First-principles data

1. cubic N4Te3 [Fm-3m, cubic]: r²SCAN+rVV10 cell volume V (56 atoms) 1152 Å³
2. tetragonal ZrNi8 [I4/mmm, tetragonal]: PET-OMat-S (machine-learned potential) cell volume V (Z = 2) 212.2 Å³
3. triclinic Hf3ZrO8 [P-1, triclinic]: HSE cell volume V (24 atoms) 235.1 Å³
4. tetragonal BaMgSn [P4/nmm, tetragonal]: r²SCAN cell volume V 199.6 Å³, number of atoms in the cell 6
5. trigonal Al3NPAs [P3m1, trigonal]: PET-MAD-S 1.6 (machine-learned potential) cell volume V (6 atoms) 105.6 Å³
6. V4Pd [Fmmm]: r²SCAN+D3(BJ)-ATM cell volume V 268.9 Å³, number of atoms in the cell 20
7. monoclinic ScGa3Al4N8 [Cm, monoclinic]: MACE-MPA-0 (machine-learned potential) cell volume V 368.3 Å³, number of formula units Z 2, volume per atom 11.51 Å³
8. tetragonal SrPbP [P4/nmm, tetragonal]: optB88-vdW cell volume V (6 atoms) 183.4 Å³, volume per atom 30.56 Å³
9. cubic Li3Mn4Co5Ge4 [P-43m, cubic]: GGA-PBE cell volume V (Z = 1) 189.8 Å³
10. monoclinic Sr4BiBr5 [C2/m, monoclinic]: r²SCAN cell volume V (Z = 2) 783.2 Å³
11. quartz (SiO2) [P3121, trigonal]: BKS (force field) cell volume V (9 atoms) 114.4 Å³
12. xenotime-type LuPO4: rev-vdW-DF2 cell volume V 277.9 Å³, number of formula units Z 4